Formula	Symmetry	Theory	Result
Al$_{5}$BN$_{6}$	#156	SevenNet-0 (machine-learned potential)	conventional cell volume (Z = 1) 118.8 Å³; volume per atom 9.898 Å³
Pt2AgCd7	R-3m	r²SCAN	conventional cell volume (hexagonal axes, Z = 3) 721.5 Å³
Sc$_{6}$AsN$_{5}$	#157	PET-MAD-S 1.6 (machine-learned potential)	conventional cell volume (Z = 1) 189.9 Å³
Nb$_{3}$TaO$_{8}$	#65	PET-OMat-S (machine-learned potential)	conventional cell volume 293.6 Å³; number of formula units Z 2; volume per atom 12.23 Å³
BeHg$_{4}$Se$_{3}$S$_{2}$	#44	PET-OMAD-S (machine-learned potential)	conventional cell volume (Z = 2) 492.3 Å³
LiPd$_{5}$	#12	r²SCAN	conventional cell volume (12 atoms) 174.5 Å³
Li2AuGa	F-43m	GGA-PBEsol	conventional cell volume 231.2 Å³; number of atoms in the cell 16; volume per atom 14.45 Å³
GeW$_{2}$TeSe$_{4}$	#143	r²SCAN	conventional cell volume (Z = 6) 1243 Å³
Li$_{2}$MnCoP$_{2}$	#115	SevenNet-l3i5 (machine-learned potential)	conventional cell volume (6 atoms) 80.38 Å³
Mg3La3Tl2Ga	P-6	GGA-PBE	conventional cell volume 250.6 Å³; number of formula units Z 1
YFeIrSi$_{2}$	#119	GGA-PBEsol	conventional cell volume (10 atoms) 153.9 Å³; volume per atom 15.39 Å³
Rb$_{2}$NaTa$_{3}$O$_{9}$	#164	MACE-MPA-0 (machine-learned potential)	conventional cell volume 198.4 Å³; number of atoms in the cell 15
Sn$_{2}$S$_{3}$Se	#166	PET-OMAD-S+D3(BJ) (machine-learned potential)	conventional cell volume (hexagonal axes) 808.3 Å³; number of formula units Z 6
B11 TiAu	#129	r2SCAN-L	conventional cell volume (4 atoms) 68.31 Å³
InSnCu$_{4}$	#216	HSE	conventional cell volume (24 atoms) 370.1 Å³
SrCaSeCl$_{2}$	#156	r2SCAN+rVV10	conventional cell volume (Z = 1) 139.8 Å³
lead(II) oxide (PbO)	#44	GGA-PBEsol	conventional cell volume 230.2 Å³; number of formula units Z 6
Be$_{2}$B$_{6}$O$_{11}$	#2	r²SCAN	conventional cell volume 2161 Å³; number of formula units Z 16; volume per atom 7.110 Å³
La$_{4}$Te$_{2}$I$_{3}$	#164	r2SCAN+rVV10	conventional cell volume 329.8 Å³; number of atoms in the cell 9; volume per atom 36.64 Å³
Nb$_{2}$WRe$_{5}$N$_{12}$	#150	GGA-PBEsol	conventional cell volume (Z = 1) 223.6 Å³; volume per atom 11.18 Å³
zirconium trichloride (ZrCl$_{3}$)	#193	rVV10	conventional cell volume (Z = 2) 210.4 Å³
Pb$_{2}$ZrSnO$_{6}$	#25	r²SCAN	conventional cell volume (10 atoms) 142.4 Å³
TaNiRhZn	I-4m2	r2SCAN+rVV10	conventional cell volume (Z = 2) 108.3 Å³
Mg$_{2}$CdO$_{3}$	#71	MACE-MPA-0 (machine-learned potential)	conventional cell volume 133.0 Å³; number of formula units Z 2
LiAsCr$_{4}$O$_{8}$	#119	GGA-PBEsol	conventional cell volume 290.9 Å³; number of formula units Z 2; volume per atom 10.39 Å³
ScMg$_{2}$Si$_{2}$	#14	r²SCAN	conventional cell volume (Z = 16) 1584 Å³; volume per atom 19.80 Å³
PaOF$_{3}$	#63	r2SCAN+rVV10	conventional cell volume 297.6 Å³; number of formula units Z 4
ScAlN$_{2}$	#164	MACE-MPA-0 (machine-learned potential)	conventional cell volume (12 atoms) 119.9 Å³
Ta$_{2}$Nb$_{3}$N$_{5}$	#166	PET-OMAD-S (machine-learned potential)	conventional cell volume (hexagonal axes) 314.7 Å³; number of atoms in the cell 30
Ta$_{5}$Ni$_{13}$Pd$_{2}$	#139	r²SCAN	conventional cell volume (40 atoms) 498.4 Å³
cubic spinel germanium nitride	-	r2SCAN-L	conventional cell volume (56 atoms) 561.1 Å³
thortveitite (scandium disilicate)	#12	HSE	conventional cell volume 252.8 Å³; number of formula units Z 2